Calculated properties

r2SCAN shifted to the HSE06 gap run on rhombohedral Rb2ZrW3O12 (R-3m) finished: threshold energy for direct absorption of 1 per micrometer = 4.14 eV, calculated optical absorption onset relative to E_g = 0.17 eV, threshold energy for direct absorption of 10 per micrometer = 4.66 eV, α at 589 nm (direct transitions only) = 0.00 per μm, theoretical maximum power conversion efficiency of a 0.5 μm thick solar cell from direct absorption = 0.0 %
r2SCAN+rVV10 shifted to the HSE06 gap run on C14H14N4S4 (C2/c) finished: threshold energy for direct absorption of 1 per micrometer = 4.26 eV, calculated optical absorption onset relative to E_g = 0.01 eV, threshold energy for direct absorption of 10 per micrometer = 4.40 eV, α at 589 nm (direct transitions only) = 0.00 per μm, theoretical maximum power conversion efficiency of a 0.5 μm thick solar cell from direct absorption = 0.0 %
r2SCAN shifted to the HSE06 gap run on monoclinic K3YSc2S6 (C2/m) finished: threshold energy for direct absorption of 1 per micrometer = 3.76 eV, calculated optical absorption onset relative to E_g = 0.78 eV, threshold energy for direct absorption of 10 per micrometer = 3.84 eV, α at 589 nm (direct transitions only) = 0.00 per μm, theoretical maximum power conversion efficiency of a 0.5 μm thick solar cell from direct absorption = 0.4 %
r2SCAN+U+rVV10 shifted to the HSE06 gap run on trigonal KBaCrCl6 (P-31c) finished: threshold energy for direct absorption of 1 per micrometer = 4.21 eV, calculated optical absorption onset relative to E_g = 0.14 eV, threshold energy for direct absorption of 10 per micrometer = 4.27 eV, α at 589 nm (direct transitions only) = 0.00 per μm, theoretical maximum power conversion efficiency of a 0.5 μm thick solar cell from direct absorption = 0.0 %
r2SCAN shifted to the HSE06 gap+SOC run on cotunnite (PbCl2) (Pnma) finished: threshold energy for direct absorption of 1 per micrometer = 4.24 eV, calculated optical absorption onset relative to E_g = 0.15 eV, threshold energy for direct absorption of 10 per micrometer = 4.36 eV, α at 589 nm (direct transitions only) = 0.00 per μm, theoretical maximum power conversion efficiency of a 0.5 μm thick solar cell from direct absorption = 0.0 %
r2SCAN shifted to the HSE06 gap run on α-UOF4 finished: threshold energy for direct absorption of 1 per micrometer = 4.84 eV, calculated optical absorption onset relative to E_g = 0.06 eV, threshold energy for direct absorption of 10 per micrometer = 5.33 eV, α at 589 nm (direct transitions only) = 0.00 per μm, theoretical maximum power conversion efficiency of a 0.5 μm thick solar cell from direct absorption = 0.0 %
r2SCAN+U shifted to the HSE06 gap run on Li2MnF4 (P4322) finished: threshold energy for direct absorption of 1 per micrometer = 6.41 eV, calculated optical absorption onset relative to E_g = 1.03 eV, threshold energy for direct absorption of 10 per micrometer = 9.25 eV, α at 589 nm (direct transitions only) = 0.00 per μm, theoretical maximum power conversion efficiency of a 0.5 μm thick solar cell from direct absorption = 0.0 %
r2SCAN+rVV10 shifted to the HSE06 gap run on Ca(OH)I·4H2O (P-1) finished: threshold energy for direct absorption of 1 per micrometer = 4.52 eV, calculated optical absorption onset relative to E_g = 0.11 eV, threshold energy for direct absorption of 10 per micrometer = 5.82 eV, α at 589 nm (direct transitions only) = 0.00 per μm, theoretical maximum power conversion efficiency of a 0.5 μm thick solar cell from direct absorption = 0.0 %
r2SCAN+U+rVV10 shifted to the HSE06 gap run on Tl2PbVCl6 (P-1) finished: threshold energy for direct absorption of 1 per micrometer = 3.32 eV, calculated optical absorption onset relative to E_g = 0.17 eV, threshold energy for direct absorption of 10 per micrometer = 5.09 eV, α at 589 nm (direct transitions only) = 0.00 per μm, theoretical maximum power conversion efficiency of a 0.5 μm thick solar cell from direct absorption = 2.1 %
r2SCAN+rVV10 shifted to the HSE06 gap run on monoclinic Rb2UO2S2 (C2/m) finished: threshold energy for direct absorption of 1 per micrometer = 2.77 eV, calculated optical absorption onset relative to E_g = 0.06 eV, threshold energy for direct absorption of 10 per micrometer = 2.89 eV, α at 589 nm (direct transitions only) = 0.00 per μm, theoretical maximum power conversion efficiency of a 0.5 μm thick solar cell from direct absorption = 7.3 %
r2SCAN shifted to the HSE06 gap run on monoclinic Ca2LaBiO6 (P2_1/c) finished: threshold energy for direct absorption of 1 per micrometer = 4.01 eV, calculated optical absorption onset relative to E_g = 0.43 eV, threshold energy for direct absorption of 10 per micrometer = 4.27 eV, α at 589 nm (direct transitions only) = 0.00 per μm, theoretical maximum power conversion efficiency of a 0.5 μm thick solar cell from direct absorption = 0.0 %
r2SCAN+rVV10 shifted to the HSE06 gap run on Ag4PbCl6 (Cm) finished: threshold energy for direct absorption of 1 per micrometer = 3.26 eV, calculated optical absorption onset relative to E_g = 0.47 eV, threshold energy for direct absorption of 10 per micrometer = 4.40 eV, α at 589 nm (direct transitions only) = 0.00 per μm, theoretical maximum power conversion efficiency of a 0.5 μm thick solar cell from direct absorption = 2.5 %
r2SCAN+rVV10 shifted to the HSE06 gap run on monoclinic CuS2O5 (C2/c) finished: threshold energy for direct absorption of 1 per micrometer = 3.16 eV, calculated optical absorption onset relative to E_g = 0.04 eV, threshold energy for direct absorption of 10 per micrometer = 3.17 eV, α at 589 nm (direct transitions only) = 0.00 per μm, theoretical maximum power conversion efficiency of a 0.5 μm thick solar cell from direct absorption = 2.5 %
r2SCAN shifted to the HSE06 gap run on rhombohedral Bi2MgSnO6 (R3) finished: threshold energy for direct absorption of 1 per micrometer = 4.48 eV, calculated optical absorption onset relative to E_g = 0.23 eV, threshold energy for direct absorption of 10 per micrometer = 4.52 eV, α at 589 nm (direct transitions only) = 0.00 per μm, theoretical maximum power conversion efficiency of a 0.5 μm thick solar cell from direct absorption = 0.0 %
r2SCAN shifted to the HSE06 gap run on hexagonal BaPdO3 (P6_3/mmc) finished: threshold energy for direct absorption of 1 per micrometer = 3.83 eV, calculated optical absorption onset relative to E_g = 0.67 eV, threshold energy for direct absorption of 10 per micrometer = 3.93 eV, α at 589 nm (direct transitions only) = 0.00 per μm, theoretical maximum power conversion efficiency of a 0.5 μm thick solar cell from direct absorption = 0.4 %
r2SCAN shifted to the HSE06 gap run on rhombohedral Cs3(B12H12)Br (R-3m) finished: threshold energy for direct absorption of 1 per micrometer = 6.13 eV, calculated optical absorption onset relative to E_g = 0.09 eV, threshold energy for direct absorption of 10 per micrometer = 7.00 eV, α at 589 nm (direct transitions only) = 0.00 per μm, theoretical maximum power conversion efficiency of a 0.5 μm thick solar cell from direct absorption = 0.0 %
r2SCAN shifted to the HSE06 gap run on hexagonal Ba4Nb2O9 (P6_3/m) finished: threshold energy for direct absorption of 1 per micrometer = 5.26 eV, calculated optical absorption onset relative to E_g = 0.10 eV, threshold energy for direct absorption of 10 per micrometer = 5.78 eV, α at 589 nm (direct transitions only) = 0.00 per μm, theoretical maximum power conversion efficiency of a 0.5 μm thick solar cell from direct absorption = 0.0 %
r2SCAN+rVV10 shifted to the HSE06 gap run on C14H13N3O2 (P-1) finished: threshold energy for direct absorption of 1 per micrometer = 4.51 eV, calculated optical absorption onset relative to E_g = 0.04 eV, threshold energy for direct absorption of 10 per micrometer = 5.12 eV, α at 589 nm (direct transitions only) = 0.00 per μm, theoretical maximum power conversion efficiency of a 0.5 μm thick solar cell from direct absorption = 0.0 %
r2SCAN+rVV10 shifted to the HSE06 gap run on triclinic C14H28N2O12Zn (P-1) finished: threshold energy for direct absorption of 1 per micrometer = 4.43 eV, calculated optical absorption onset relative to E_g = 0.23 eV, threshold energy for direct absorption of 10 per micrometer = 5.03 eV, α at 589 nm (direct transitions only) = 0.00 per μm, theoretical maximum power conversion efficiency of a 0.5 μm thick solar cell from direct absorption = 0.0 %
r2SCAN+rVV10 shifted to the HSE06 gap run on triclinic C18H11ClN2S (P-1) finished: threshold energy for direct absorption of 1 per micrometer = 3.63 eV, calculated optical absorption onset relative to E_g = 0.05 eV, threshold energy for direct absorption of 10 per micrometer = 4.00 eV, α at 589 nm (direct transitions only) = 0.00 per μm, theoretical maximum power conversion efficiency of a 0.5 μm thick solar cell from direct absorption = 0.8 %
r2SCAN shifted to the HSE06 gap run on monoclinic NaHoP4O12 (P2_1/c) (remark: 4f levels left out) finished: threshold energy for direct absorption of 1 per micrometer = 8.29 eV, calculated optical absorption onset relative to E_g = 0.59 eV, threshold energy for direct absorption of 10 per micrometer = 8.84 eV, α at 589 nm (direct transitions only) = 0.00 per μm, theoretical maximum power conversion efficiency of a 0.5 μm thick solar cell from direct absorption = 0.0 %
r2SCAN shifted to the HSE06 gap run on Li3HoBi2S6 (C2/m) (remark: 4f levels left out) finished: threshold energy for direct absorption of 1 per micrometer = 3.15 eV, calculated optical absorption onset relative to E_g = 0.56 eV, threshold energy for direct absorption of 10 per micrometer = 3.32 eV, α at 589 nm (direct transitions only) = 0.00 per μm, theoretical maximum power conversion efficiency of a 0.5 μm thick solar cell from direct absorption = 2.9 %
r2SCAN+rVV10 shifted to the HSE06 gap run on tetragonal Pu(IO3)4 (P4_2/n) finished: threshold energy for direct absorption of 1 per micrometer = 3.56 eV, calculated optical absorption onset relative to E_g = 0.30 eV, threshold energy for direct absorption of 10 per micrometer = 5.22 eV, α at 589 nm (direct transitions only) = 0.00 per μm, theoretical maximum power conversion efficiency of a 0.5 μm thick solar cell from direct absorption = 0.8 %
r2SCAN+U shifted to the HSE06 gap run on double perovskite Ca2NiWO6 finished: threshold energy for direct absorption of 1 per micrometer = 4.47 eV, calculated optical absorption onset relative to E_g = 0.19 eV, threshold energy for direct absorption of 10 per micrometer = 4.61 eV, α at 589 nm (direct transitions only) = 0.00 per μm, theoretical maximum power conversion efficiency of a 0.5 μm thick solar cell from direct absorption = 0.0 %
r2SCAN+rVV10 shifted to the HSE06 gap run on rhombohedral CsLiPb2Br6 (R3) finished: threshold energy for direct absorption of 1 per micrometer = 3.46 eV, calculated optical absorption onset relative to E_g = 0.09 eV, threshold energy for direct absorption of 10 per micrometer = 3.79 eV, α at 589 nm (direct transitions only) = 0.00 per μm, theoretical maximum power conversion efficiency of a 0.5 μm thick solar cell from direct absorption = 1.5 %
r2SCAN shifted to the HSE06 gap run on orthorhombic CuMoO4 (Cmcm) finished: threshold energy for direct absorption of 1 per micrometer = 3.73 eV, calculated optical absorption onset relative to E_g = 0.06 eV, threshold energy for direct absorption of 10 per micrometer = 4.42 eV, α at 589 nm (direct transitions only) = 0.00 per μm, theoretical maximum power conversion efficiency of a 0.5 μm thick solar cell from direct absorption = 0.4 %
r2SCAN shifted to the HSE06 gap run on tetragonal CaSF (I4/mmm) finished: threshold energy for direct absorption of 1 per micrometer = 3.95 eV, calculated optical absorption onset relative to E_g = 0.80 eV, threshold energy for direct absorption of 10 per micrometer = 6.10 eV, α at 589 nm (direct transitions only) = 0.00 per μm, theoretical maximum power conversion efficiency of a 0.5 μm thick solar cell from direct absorption = 1.0 %
r2SCAN+rVV10 shifted to the HSE06 gap run on orthorhombic Ba2SeS (Pmmn) finished: threshold energy for direct absorption of 1 per micrometer = 3.06 eV, calculated optical absorption onset relative to E_g = 0.17 eV, threshold energy for direct absorption of 10 per micrometer = 3.36 eV, α at 589 nm (direct transitions only) = 0.00 per μm, theoretical maximum power conversion efficiency of a 0.5 μm thick solar cell from direct absorption = 3.7 %
r2SCAN+rVV10 shifted to the HSE06 gap run on triclinic C27H27NO4 (P1) finished: threshold energy for direct absorption of 1 per micrometer = 4.93 eV, calculated optical absorption onset relative to E_g = 0.05 eV, threshold energy for direct absorption of 10 per micrometer = 4.98 eV, α at 589 nm (direct transitions only) = 0.00 per μm, theoretical maximum power conversion efficiency of a 0.5 μm thick solar cell from direct absorption = 0.0 %
r2SCAN+U+rVV10 shifted to the HSE06 gap run on triclinic K2FeSnCl6 (P-1) finished: threshold energy for direct absorption of 1 per micrometer = 3.58 eV, calculated optical absorption onset relative to E_g = 0.11 eV, threshold energy for direct absorption of 10 per micrometer = 3.77 eV, α at 589 nm (direct transitions only) = 0.00 per μm, theoretical maximum power conversion efficiency of a 0.5 μm thick solar cell from direct absorption = 0.9 %
r2SCAN+rVV10 shifted to the HSE06 gap run on triclinic Cs3B3Se10 (P-1) finished: threshold energy for direct absorption of 1 per micrometer = 2.96 eV, calculated optical absorption onset relative to E_g = 0.22 eV, threshold energy for direct absorption of 10 per micrometer = 3.26 eV, α at 589 nm (direct transitions only) = 0.00 per μm, theoretical maximum power conversion efficiency of a 0.5 μm thick solar cell from direct absorption = 4.8 %
r2SCAN+rVV10 shifted to the HSE06 gap run on rhombohedral NpBr2F (R3m) finished: threshold energy for direct absorption of 1 per micrometer = 3.37 eV, calculated optical absorption onset relative to E_g = 0.10 eV, threshold energy for direct absorption of 10 per micrometer = 3.39 eV, α at 589 nm (direct transitions only) = 0.00 per μm, theoretical maximum power conversion efficiency of a 0.5 μm thick solar cell from direct absorption = 1.8 %